formula  space group  theory  result
Mg$_2$HfTiP$_3$N  C2/m  PBEsol  cell volume 521.1 Å³; number of formula units Z 4; volume per atom 16.28 Å³
Nb$_3$W(PO$_4$)$_6$  R3  r2SCAN  cell volume (hexagonal axes) 1468 Å³; number of atoms in the cell 102
AuInHfO$_5$ (gold indium hafnium oxide)  C2/c  r2SCAN  cell volume 867.2 Å³; number of formula units Z 8; volume per atom 13.55 Å³
Fe$_3$Al$_2$Ge (iron aluminum germanide)  P6$_3$/mmc  r2SCAN  cell volume 157.0 Å³; number of atoms in the cell 12
BaGe$_2$S$_5$  Fd-3m  r2SCAN+rVV10  cell volume 3332 Å³; number of atoms in the cell 128
CuZrF6  I4/mmm  PBE  cell volume 272.0 Å³; number of atoms in the cell 16; volume per atom 17.00 Å³
ScZr2Sb  P42/mmc  r2SCAN  cell volume 177.7 Å³; number of atoms in the cell 8; volume per atom 22.21 Å³
HfCuIr2Co2Al2  P-4m2  PET-OMAD-S (machine-learned potential)  cell volume 105.8 Å³; number of formula units Z 1
Ta2AsP  Imm2  MACE-MPA-0 (machine-learned potential)  cell volume 132.1 Å³; number of formula units Z 2
W$_4$Si$_3$ (tungsten silicide)  P4/nmm  r2SCAN  cell volume 400.4 Å³; number of atoms in the cell 28
NiPdCu$_2$ intermetallic  P4/mmm  r2SCAN  cell volume 48.76 Å³; number of atoms in the cell 4
La$_4$SbTe$_3$  Cmmm  r2SCAN+rVV10  cell volume 544.0 Å³; number of atoms in the cell 16; volume per atom 34.00 Å³
Mg$_2$Cd$_3$HgSe$_6$ (magnesium cadmium mercury selenide)  P3m1  PET-OMat-S (machine-learned potential)  cell volume 348.5 Å³; number of formula units Z 1
Sr$_2$VReO$_6$ (strontium vanadium rhenium oxide)  I4/mmm  r2SCAN  cell volume 240.0 Å³; number of atoms in the cell 20
Y$_4$C$_5$ (yttrium carbide)  Pbam  PBEsol  cell volume (18 atoms) 280.4 Å³
KPbSCl  R3m  r2SCAN+rVV10  cell volume (hexagonal axes) 345.4 Å³; number of formula units Z 3
CdMg$_2$As$_2$ (cadmium magnesium arsenide)  P-3m1  MACE-MPA-0+D3(BJ) (machine-learned potential)  cell volume 109.2 Å³; number of atoms in the cell 5
kanonaite (MnAlSiO$_5$)  -  r2SCANh  cell volume (32 atoms) 364.5 Å³; volume per atom 11.39 Å³
ScAuGe  F-43m  r2SCAN  cell volume 241.9 Å³; number of atoms in the cell 12
Ca$_2$AgGe$_2$ (calcium silver germanide)  C2/m  r2SCAN  cell volume (20 atoms) 458.8 Å³
B20 CoSi  P213  PBEsol  cell volume 84.19 Å³; number of formula units Z 4
PdCuIn$_2$Bi$_4$ intermetallic  P3m1  PET-OMat-S (machine-learned potential)  cell volume 220.5 Å³; number of formula units Z 1
SrCoTeO$_6$  P312  r2SCAN  cell volume 119.2 Å³; number of formula units Z 1
TiMo intermetallic  C2/m  PET-OMAD-S (machine-learned potential)  cell volume 185.7 Å³; number of atoms in the cell 12
Sc$_2$AgAl intermetallic  P4/mmm  vdW-DF2  cell volume (4 atoms) 83.10 Å³
Y$_2$RuAgC (yttrium ruthenium silver carbide)  P4/mmm  MACE-MPA-0 (machine-learned potential)  cell volume 99.00 Å³; number of atoms in the cell 5
Sc$_3$AlN (scandium aluminum nitride)  Pm-3m  LDA  cell volume 81.07 Å³; number of formula units Z 1
Cs$_4$Mn$_3$NiF$_{12}$ (cesium manganese nickel fluoride)  R-3m  PBE+U  cell volume (hexagonal axes) 1071 Å³; number of formula units Z 3
SnSe$_2$ (stannic selenide)  I-42d  PBEsol  cell volume (Z = 4) 361.6 Å³; volume per atom 30.13 Å³
LiFe$_2$Co$_4$Al intermetallic  P4/mmm  r2SCAN  cell volume (Z = 1) 88.96 Å³
CuAu-ordered GaAlAs$_2$  -  PBE+D3  cell volume 92.80 Å³; number of formula units Z 1
Tl$_2$GaF$_8$ (thallium gallium fluoride)  C2/m  r2SCAN  cell volume (Z = 2) 293.9 Å³